compound, symmetry, case, theory, result
LuCu6Ta7O22, C2, (110) surface, r2SCAN+U, surface energy γ 1.30 J m⁻²
C15H13ClN2O, "P21, No. 4", -, r2SCAN+rVV10, main component Vzz of the EFG tensor at O -13.7 ×10²¹ V/m²; asymmetry parameter of the electric field gradient at O 0.41; absolute value of the nuclear quadrupole coupling constant of oxygen 8.51 MHz; highest nuclear quadrupole resonance frequency of oxygen 2.48 MHz; main component Vzz of the EFG tensor at Cl 34.1 ×10²¹ V/m²; asymmetry parameter of the electric field gradient at Cl 0.14